DFT results

Compound; Symmetry; Case; Functional; Remark; Result
iron cobalt silicide (FeCoSi2); P2_1/m, #11; -; r²SCAN; -; magnetization M 0.00 Bohr magnetons per atom
C10H11ClCuN4O; P-1, #2; -; r²SCAN+rVV10; -; "O quadrupolar coupling magnitude 12.8 MHz; frequency of the uppermost O NQR line 3.54 MHz; chlorine electric field gradient (Vzz) 9.86 ×10²¹ V/m²; EFG asymmetry parameter η at the Cl site 0.35; Cl quadrupolar coupling magnitude 19.5 MHz; frequency of the uppermost Cl NQR line 9.93 MHz"
mercury indium aluminum chloride (Hg2InAlCl4); Cm, #8; -; r²SCAN; -; "frequency of the lowest Γ-point optical mode (negative values denote imaginary frequencies) 11.66 cm-1; average electronic part of the relative permittivity 4.846; n_avg (long-wavelength limit, mean over directions) 2.201"
cobalt iridium silicide (Co2IrSi); F-43m, #216; -; r²SCAN; -; "imaginary part of the dielectric constant due to interband transitions at 3 eV 12; imaginary part of the dielectric constant due to interband transitions at 5 eV 9.6"
iron zinc gallium germanide (Fe2ZnGa4Ge); Pnnm, #58; temperature: 600, bands: hse06, carriers: holes, doping: 19; strained cells' stresses (r²SCAN); -; longitudinal modulus CL as entered in AMSET 213 GPa
intermetallic Sr8TlIn2; C2/m, #12; -; r²SCAN; -; "first-neighbor distance r(Sr–In) 3.38 Å; first-neighbor distance r(Sr–Tl) 3.48 Å"
LaRuSi3; I4mm; -; r²SCAN; -; "first-neighbor distance r(Ru–Si) 2.37 Å; first-neighbor distance r(La–Si) 3.12 Å"
thorium aluminum carbide (Th3Al2C2); I4/mmm, #139; -; r²SCAN; -; "2p orbital population per C atom (occupied states) 3.2; centre of gravity of the occupied C 2p states with respect to the Fermi energy -2.19 eV"
intermetallic Sc5ZrNi4; P4/mmm, #123; -; r²SCAN; -; DOS at the Fermi level 0.73 per eV per atom
C17H17ClN2O3; P-1, #2; O vacancy, 2i site at (0.36, 0.1, 0.65), in equilibrium with the host's decomposition products; r²SCAN+rVV10 with HSE06 band edges; Its formation energy is below zero at every Fermi level, so either the crystal takes up this defect in bulk, or a competing phase that would limit it isn't listed; "defect formation energy ΔHD,q (q = 0, EF = EV) -0.43 eV; defect formation energy ΔHD,q (q = -1, EF = EV) 2.46 eV; defect formation energy ΔHD,q (q = -2, EF = EV) 5.91 eV"
amorphous (ZnO)0.454(SiO2)0.309(WO3)0.206(In2O3)0.031; -; -; r²SCAN+rVV10; a learned potential made the glass; "amorphous limit of thermal conductivity (Cahill–Pohl) at 300 K 0.77 W/(m K); Cahill-Pohl lower limit to the thermal conductivity at high T 0.83 W/(m K); P-wave velocity VP 4.04 km s⁻¹; shear wave velocity 2.19 km s⁻¹"
calcium nickel indium germanide (Ca3NiIn3Ge2); P-62m, #189; (10-10) surface plane, thickness t = 6.3 Å; PBEsol; -; surface formation energy 1.04 J/m²